Simulation summary

Compound; Symmetry; Method; Vibrational entropy (50 K) [J/(mol K)]; Vibrational entropy (100 K) [J/(mol K)]; Vibrational entropy (200 K) [J/(mol K)]; Vibrational entropy (298 K) [J/(mol K)]; Vibrational entropy (600 K) [J/(mol K)]; Vibrational entropy (1000 K) [J/(mol K)]
Ba4BiAsO; I4mm; r2SCAN+rVV10; 73.5; 158.2; 264.6; 331.1; 450.8; 539.7
ZrCuSi; Pnma, no. 62; DFT (r2SCAN); 4.5; 21.6; 56.1; 81.6; 131.1; 168.9